Computed values

Li₃ScBr₄Cl₂ (space group C2) by r²SCAN shifted to the HSE06 gap -> n∞ 1.82, high-frequency dielectric constant ε∞ 3.31, refractive index at a wavelength of 589 nm 1.86, long-wavelength refractive-index anisotropy 0.052, birefringence at 589 nm 0.063, Abbe number Vd 28
NaLa₆OsI₁₂ (space group R-3) by r²SCAN+rVV10 shifted to the HSE06 gap -> n∞ 2.40, high-frequency dielectric constant ε∞ 5.76, refractive index at a wavelength of 589 nm 2.46, long-wavelength refractive-index anisotropy 0.059, birefringence at 589 nm 0.124, energy at which direct absorption first reaches 1 per micrometre 1.15 eV
RbSb2(C2O4)F5 (space group P212121) by r²SCAN shifted to the HSE06 gap -> n∞ 1.65, high-frequency dielectric constant ε∞ 2.71, refractive index at a wavelength of 589 nm 1.67, long-wavelength refractive-index anisotropy 0.120, birefringence at 589 nm 0.130, Abbe number Vd 37
MgSnTeO₆ (space group P-31c) by r²SCAN shifted to the HSE06 gap -> n∞ 1.93, high-frequency dielectric constant ε∞ 3.73, refractive index at a wavelength of 589 nm 1.97, long-wavelength refractive-index anisotropy 0.039, birefringence at 589 nm 0.032, Abbe number Vd 28
KAgMgCl₆ (space group C2) by r²SCAN+rVV10 shifted to the HSE06 gap -> n∞ 2.22, high-frequency dielectric constant ε∞ 4.94, long-wavelength refractive-index anisotropy 0.927, birefringence at 589 nm 1.082, energy at which direct absorption first reaches 1 per micrometre 1.30 eV, calculated absorption edge offset above Eg 0.07 eV
CdGaON (space group Pca21) by r²SCAN shifted to the HSE06 gap -> n∞ 2.25, high-frequency dielectric constant ε∞ 5.06, refractive index at a wavelength of 589 nm 2.44, long-wavelength refractive-index anisotropy 0.014, birefringence at 589 nm 0.195, energy at which direct absorption first reaches 1 per micrometre 1.67 eV
NaMn₂MoF₈ (space group Cmmm) by r²SCAN+U shifted to the HSE06 gap -> n∞ 1.51, high-frequency dielectric constant ε∞ 2.29, refractive index at a wavelength of 589 nm 1.53, long-wavelength refractive-index anisotropy 0.028, birefringence at 589 nm 0.029, Abbe number Vd 59
Rb₃VF₆ (space group P-1) by r²SCAN+U shifted to the HSE06 gap -> n∞ 1.45, high-frequency dielectric constant ε∞ 2.09, refractive index at a wavelength of 589 nm 1.45, long-wavelength refractive-index anisotropy 0.004, birefringence at 589 nm 0.004, Abbe number Vd 86
RaLaCuO₂(BO₃) (space group P4bm) by r²SCAN shifted to the HSE06 gap -> n∞ 2.06, high-frequency dielectric constant ε∞ 4.25, refractive index at a wavelength of 589 nm 2.17, long-wavelength refractive-index anisotropy 0.271, birefringence at 589 nm 0.392, Abbe number Vd 10
Ba₂SrPbS₄ (space group Imma) by r²SCAN shifted to the HSE06 gap with spin–orbit coupling -> n∞ 2.39, high-frequency dielectric constant ε∞ 5.69, refractive index at a wavelength of 589 nm 2.57, long-wavelength refractive-index anisotropy 0.028, birefringence at 589 nm 0.045, Abbe number Vd 8.9
SrAg₂SnS₄ (space group I222) by r²SCAN shifted to the HSE06 gap -> n∞ 2.46, high-frequency dielectric constant ε∞ 6.07, refractive index at a wavelength of 589 nm 2.67, long-wavelength refractive-index anisotropy 0.187, birefringence at 589 nm 0.262, energy at which direct absorption first reaches 1 per micrometre 2.52 eV
Cs5GeAs3 (space group Pnma) by r²SCAN+rVV10 shifted to the HSE06 gap -> n∞ 2.57, high-frequency dielectric constant ε∞ 6.61, refractive index at a wavelength of 589 nm 3.22, long-wavelength refractive-index anisotropy 0.490, birefringence at 589 nm 1.225, energy at which direct absorption first reaches 1 per micrometre 1.54 eV
Cs₃Rb₂NaCl₆ (space group C2/m) by r²SCAN+rVV10 shifted to the HSE06 gap -> n∞ 1.58, high-frequency dielectric constant ε∞ 2.50, refractive index at a wavelength of 589 nm 1.60, long-wavelength refractive-index anisotropy 0.003, birefringence at 589 nm 0.003, Abbe number Vd 49
Y3Fe2Al3O12 (space group Ia-3d) by r²SCAN+U shifted to the HSE06 gap -> n∞ 1.91, high-frequency dielectric constant ε∞ 3.63, refractive index at a wavelength of 589 nm 1.94, Abbe number Vd 34, energy at which direct absorption first reaches 1 per micrometre 4.27 eV, calculated absorption edge offset above Eg 0.05 eV
RbNaGeO₃ (space group Pna2₁) by r²SCAN shifted to the HSE06 gap -> n∞ 1.65, high-frequency dielectric constant ε∞ 2.73, refractive index at a wavelength of 589 nm 1.67, long-wavelength refractive-index anisotropy 0.041, birefringence at 589 nm 0.042, Abbe number Vd 48
GdTbCl₆ (space group C2) by r²SCAN+rVV10 shifted to the HSE06 gap -> n∞ 1.70, high-frequency dielectric constant ε∞ 2.90, refractive index at a wavelength of 589 nm 1.72, long-wavelength refractive-index anisotropy 0.031, birefringence at 589 nm 0.034, Abbe number Vd 45
C₁₂H₁₂BrIO₂ (space group P-1) by r²SCAN+rVV10 shifted to the HSE06 gap -> n∞ 1.75, high-frequency dielectric constant ε∞ 3.07, refractive index at a wavelength of 589 nm 1.79, long-wavelength refractive-index anisotropy 0.321, birefringence at 589 nm 0.367, Abbe number Vd 25
RaIr₂O₆ (space group P-31m) by r²SCAN shifted to the HSE06 gap -> n∞ 3.09, high-frequency dielectric constant ε∞ 9.56, refractive index at a wavelength of 589 nm 4.58, long-wavelength refractive-index anisotropy 1.218, birefringence at 589 nm 3.060, energy at which direct absorption first reaches 1 per micrometre 1.80 eV
C₁₇H₁₁N₃ (space group P-1) by r²SCAN+rVV10 shifted to the HSE06 gap -> n∞ 1.91, high-frequency dielectric constant ε∞ 3.65, refractive index at a wavelength of 589 nm 2.00, long-wavelength refractive-index anisotropy 0.468, birefringence at 589 nm 0.567, Abbe number Vd 11
TlSnSbO6 (space group P42nm) by r²SCAN shifted to the HSE06 gap -> n∞ 2.07, high-frequency dielectric constant ε∞ 4.30, refractive index at a wavelength of 589 nm 2.17, long-wavelength refractive-index anisotropy 0.055, birefringence at 589 nm 0.009, energy at which direct absorption first reaches 1 per micrometre 2.51 eV
C9H10Br2N2O3 (space group P-1) by r²SCAN+rVV10 shifted to the HSE06 gap -> n∞ 1.74, high-frequency dielectric constant ε∞ 3.02, refractive index at a wavelength of 589 nm 1.78, long-wavelength refractive-index anisotropy 0.294, birefringence at 589 nm 0.347, Abbe number Vd 23
Mg₂MnMoO₆ (space group P1) by r²SCAN+U shifted to the HSE06 gap -> n∞ 2.52, high-frequency dielectric constant ε∞ 6.36, refractive index at a wavelength of 589 nm 2.50, long-wavelength refractive-index anisotropy 0.288, birefringence at 589 nm 0.782, energy at which direct absorption first reaches 1 per micrometre 1.31 eV
Cs4Ag6S5 (space group P31m) by r²SCAN+rVV10 shifted to the HSE06 gap -> n∞ 2.08, high-frequency dielectric constant ε∞ 4.34, refractive index at a wavelength of 589 nm 2.19, long-wavelength refractive-index anisotropy 0.058, birefringence at 589 nm 0.079, Abbe number Vd 13
C₁₄H₁₇N₅ (space group P-1) by r²SCAN+rVV10 shifted to the HSE06 gap -> n∞ 1.83, high-frequency dielectric constant ε∞ 3.35, refractive index at a wavelength of 589 nm 1.90, long-wavelength refractive-index anisotropy 0.503, birefringence at 589 nm 0.607, Abbe number Vd 15
SrCaZnAs2 (space group Cmc21) by r²SCAN+rVV10 shifted to the HSE06 gap -> n∞ 3.01, high-frequency dielectric constant ε∞ 9.05, refractive index at a wavelength of 589 nm 3.50, long-wavelength refractive-index anisotropy 0.024, birefringence at 589 nm 0.178, energy at which direct absorption first reaches 1 per micrometre 1.52 eV
Rb6Si10O23 (space group Amm2) by r²SCAN shifted to the HSE06 gap -> n∞ 1.53, high-frequency dielectric constant ε∞ 2.33, refractive index at a wavelength of 589 nm 1.54, long-wavelength refractive-index anisotropy 0.011, birefringence at 589 nm 0.011, Abbe number Vd 75
Fr₃Cl₂F (space group P-3m1) by r²SCAN+rVV10 shifted to the HSE06 gap -> n∞ 1.63, high-frequency dielectric constant ε∞ 2.66, refractive index at a wavelength of 589 nm 1.65, long-wavelength refractive-index anisotropy 0.013, birefringence at 589 nm 0.014, Abbe number Vd 50
LiScPdSn (space group F-43m) by r²SCAN shifted to the HSE06 gap -> n∞ 4.31, high-frequency dielectric constant ε∞ 18.6, refractive index at a wavelength of 589 nm 4.46, energy at which direct absorption first reaches 1 per micrometre 1.17 eV, calculated absorption edge offset above Eg 0.57 eV, energy at which direct absorption first reaches 10 per micrometre 1.19 eV
Na₄PmTb₃S₈ (space group R-3m) by r²SCAN shifted to the HSE06 gap -> n∞ 2.23, high-frequency dielectric constant ε∞ 4.97, refractive index at a wavelength of 589 nm 2.34, long-wavelength refractive-index anisotropy 0.120, birefringence at 589 nm 0.149, Abbe number Vd 15
SrMg₂TcN₄ (space group Pmn2₁) by r²SCAN shifted to the HSE06 gap -> n∞ 2.54, high-frequency dielectric constant ε∞ 6.48, refractive index at a wavelength of 589 nm 2.06, long-wavelength refractive-index anisotropy 0.099, birefringence at 589 nm 0.383, energy at which direct absorption first reaches 1 per micrometre 1.40 eV
FrCu₂ICl₂ (space group P2₁/m) by r²SCAN+rVV10 shifted to the HSE06 gap -> n∞ 1.94, high-frequency dielectric constant ε∞ 3.77, refractive index at a wavelength of 589 nm 1.99, long-wavelength refractive-index anisotropy 0.051, birefringence at 589 nm 0.063, Abbe number Vd 25
C₁₉H₁₃BrO (space group P-1) by r²SCAN+rVV10 shifted to the HSE06 gap -> n∞ 1.95, high-frequency dielectric constant ε∞ 3.82, refractive index at a wavelength of 589 nm 2.08, long-wavelength refractive-index anisotropy 0.669, birefringence at 589 nm 0.868, Abbe number Vd 7.8